First-principles data

PdPtB in Fdd2, (100) surface by DFT (r2SCAN) -> surface energy γ 1.53 J m⁻²
BaSbAs2 in No. 12 by PET-MAD-S 1.6 (machine-learned potential) -> formation enthalpy -0.77 eV per atom
Zr5MnAs3 in No. 193 by DFT (r2SCAN) -> saturation magnetic polarisation J_s 0.13 T, spin polarization at the Fermi level -12 %
WCrIr2 in No. 25 by DFT (r2SCAN) -> atomic volume 14.3 A^3/atom